Simulation summary

TaMoAu2 (Pmmm) by PBEsol+DMFT => γ 9.220 mJ/(mol K²)
Ni1 Pt1 Ta1 (C2/m, monoclinic), (001)-plane biaxial strain: +2% by PBEsol+DMFT => γ 3.840 mJ/(mol K²)
Ag1 Ge3 Rh2 Sc3 (Amm2, orthorhombic) by PBEsol+DMFT => γ 10.719 mJ/(mol K²)
NbCo5 (Cmmm) by PBEsol+DMFT => γ 58.254 mJ/(mol K²)
(0001) D019 Co3Pt surface, t_film = 8.2 Å by PBEsol+DMFT => γ 124.08 mJ/(mol K²)
Ni4 Zn5 (I4/mmm, tetragonal) by PBEsol+DMFT => γ 12.312 mJ/(mol K²)
NbRh2Al3 (P4/mmm), (110) surface, 4.2 Å film by PBEsol+DMFT => γ 6.834 mJ/(mol K²)
Mo5 Ta1 W2 (I4/mmm, tetragonal) by PBEsol+DMFT => γ 10.800 mJ/(mol K²)
Co1 Ru1 Si2 Zr1 (I-4m2, tetragonal) by PBEsol+DMFT => γ 5.690 mJ/(mol K²)
Ag1 Co4 Cu1 Ti6 (I4/mmm, tetragonal) by PBEsol+DMFT => γ 61.86 mJ/(mol K²)
Ge1 Ni1 Pr1 (P63/mmc, hexagonal) by PBEsol+DMFT => γ 11.010 mJ/(mol K²)
Ga1 Ni2 Zn1 (Fm-3m, cubic) by PBEsol+DMFT => γ 5.616 mJ/(mol K²)
C2 N2 Ru1 W3 (P3m1, trigonal) by PBEsol+DMFT => γ 9.736 mJ/(mol K²)
ZrPdPtGe2 (I-4m2) by PBEsol+DMFT => γ 5.890 mJ/(mol K²)
Ir1 Ru5 (Cmmm, orthorhombic) by PBEsol+DMFT => γ 15.906 mJ/(mol K²)
C1 Cr2 N1 (Pmmn, orthorhombic) by PBEsol+DMFT => γ 6.840 mJ/(mol K²)